Calculations on Ir$_2$TiHfLi$_2$Ge$_2$ (space group P-4m2) with r2SCAN meta-GGA yield a hole mass (in the ab plane) of 0.56 m_e and a hole mass (along c) of 1.2 m_e. With r2SCAN meta-GGA, we obtain for Ni$_2$GeSe$_4$ (space group Pnma) a hole mass (along a) of 1.2 m_e, a hole mass (along c) of 2.2 m_e and a hole mass (along b) of 3.4 m_e. With r2SCAN+rVV10, we obtain for Al$_2$InAg$_3$Se$_6$ (space group I-4) a hole mass (in the ab plane) of 1.4 m_e and a hole mass (along c) of 0.90 m_e. Calculations on Al2GeO5 (space group Cmcm) with r2SCAN meta-GGA yield a hole mass (along b) of 1.4 m_e, a hole mass (along c) of 3.2 m_e and a hole mass (along a) of 6.3 m_e. With r2SCAN+rVV10, we obtain for MnAs2Te4 (space group C2/m) a hole mass (along b) of 0.66 m_e, a hole mass (at 18° from a) of 0.79 m_e and a hole mass (at 18° from the normal to the ab plane) of 1.6 m_e. Calculations on C$_{14}$H$_{12}$BF$_2$NO$_2$ (space group Cc) with r2SCAN+rVV10 yield a hole mass (at 5° from c) of 2.9 m_e and a hole mass (at 5° from the normal to the bc plane) of 28 m_e. With r2SCAN+rVV10, we obtain for ZrFr$_4$Se$_4$ (space group I-42m) a hole mass (in the ab plane) of 3.2 m_e and a hole mass (along c) of 1.8 m_e. With r2SCAN+rVV10, we obtain for C$_8$H$_{22}$MnSi$_2$ (space group P-1) a hole mass (at 3° from a) of 4.7 m_e and a hole mass (at 9° from [011]) of 38 m_e. With r2SCAN+rVV10, we obtain for C$_7$H$_{14}$Cl$_2$N$_6$OS$_2$ (space group P-1) a hole mass (at 16° from c) of 0.97 m_e, a hole mass (at 9° from a) of 12 m_e and a hole mass (at 2° from the normal to the ac plane) of 43 m_e. With r2SCAN+U, we obtain for Sn$_2$MnSr$_2$O$_8$ (space group C2/m) a hole mass (along a) of 1.8 m_e and a hole mass (along b) of 3.8 m_e. Calculations on Al$_2$HgTe$_3$Se (space group P1) with r2SCAN+rVV10 yield a hole mass (at 19° from the normal to the ac plane) of 0.44 m_e, a hole mass (at 15° from a) of 0.87 m_e and a hole mass (at 11° from [1−11]) of 2.5 m_e. Calculations on C$_7$H$_{10}$F$_6$O$_4$ (space group C2/c) with r2SCAN+rVV10 yield a hole mass (at 3° from a) of 4.4 m_e, a hole mass (along b) of 11 m_e and a hole mass (at 3° from the normal to the ab plane) of 33 m_e. With r2SCAN+rVV10, we obtain for FeC$_6$N$_2$H$_4$Br$_2$ (space group Pmc2$_1$) a hole mass (along b) of 16 m_e, a hole mass (along c) of 37 m_e and a hole mass (along a) of 38 m_e. With r2SCAN meta-GGA, we obtain for NH$_4$NaLi$_2$S$_2$O$_8$ (space group C2) a hole mass (along b) of 5.1 m_e. Calculations on ThHSI (space group R3m) with r2SCAN+rVV10 yield a hole mass (in the ab plane) of 1.2 m_e and a hole mass (along c) of 0.99 m_e. With r2SCAN meta-GGA, we obtain for PbCrO4 (space group P21/c) a hole mass (at 13° from a) of 0.62 m_e, a hole mass (at 13° from the normal to the ab plane) of 1.7 m_e and a hole mass (along b) of 2.7 m_e. Calculations on Li3GdAt6 (space group C2) with r2SCAN+rVV10 yield a hole mass (along a) of 0.97 m_e, a hole mass (along b) of 1.0 m_e and a hole mass (normal to the ab plane) of 1.6 m_e. With r2SCAN+rVV10, we obtain for hexagonal BiRb$_3$ a hole mass (in the ab plane) of 2.5 m_e and a hole mass (along c) of 2.7 m_e. Calculations on WHfCaO$_6$ (space group P-31c) with r2SCAN meta-GGA yield a hole mass (in the ab plane) of 4.6 m_e and a hole mass (along c) of 5.4 m_e. Calculations on C$_{10}$H$_9$NO$_6$ (space group P-1) with r2SCAN+rVV10 yield a hole mass (at 10° from [10−1]) of 2.8 m_e and a hole mass (at 3° from the normal to the ac plane) of 34 m_e. With r2SCAN+U, we obtain for LaFe$_4$Cm$_3$O$_{12}$ (space group Pm) a hole mass (along b) of 4.2 m_e, a hole mass (at 3° from [101]) of 4.8 m_e and a hole mass (at 2° from [10−1]) of 5.3 m_e. Calculations on Y$_2$O$_2$Te (space group P6$_3$/mmc) with r2SCAN meta-GGA yield a hole mass (in the ab plane) of 0.44 m_e and a hole mass (along c) of 2.8 m_e. With r2SCAN+U+rVV10, we obtain for Tl2HgVCl6 (space group I4/m) a hole mass (in the ab plane) of 5.1 m_e and a hole mass (along c) of 7.6 m_e. Calculations on C$_{13}$H$_{16}$O$_4$ (space group P2$_1$) with r2SCAN+rVV10 yield a hole mass (along b) of 5.2 m_e and a hole mass (at 26° from a) of 23 m_e. Calculations on AuK$_4$Br$_2$Cl (space group P2/m) with r2SCAN+rVV10 yield a hole mass (along b) of 0.93 m_e and a hole mass (at 4° from a) of 8.6 m_e. Calculations on Sr$_3$NaCl$_7$ (space group Cmcm) with r2SCAN+rVV10 yield a hole mass (along b) of 0.59 m_e and a hole mass (along c) of 11 m_e. Calculations on Rb4PbBr6 (space group R-3c) with r2SCAN+rVV10 yield a hole mass (in the ab plane) of 4.1 m_e and a hole mass (along c) of 3.3 m_e. Calculations on In(SeH)Se (space group Cc) with r2SCAN+rVV10 yield a hole mass (along c) of 0.76 m_e, a hole mass (along b) of 0.80 m_e and a hole mass (normal to the bc plane) of 22 m_e. Calculations on CdK$_2$Rb$_2$Sb$_2$ (space group R-3m) with r2SCAN+rVV10 yield a hole mass (in the ab plane) of 2.4 m_e and a hole mass (along c) of 6.5 m_e. With r2SCAN meta-GGA, we obtain for AuSr$_2$N (space group R-3m) a hole mass (in the ab plane) of 8.4 m_e and a hole mass (along c) of 19 m_e. Calculations on CH$_2$N$_6$O$_2$ (space group P-1) with r2SCAN+rVV10 yield a hole mass (at 12° from the normal to the ab plane) of 23 m_e. With r2SCAN meta-GGA, we obtain for K3VMo3O13·2H2O (space group C2/m) a hole mass (at 7° from c) of 20 m_e.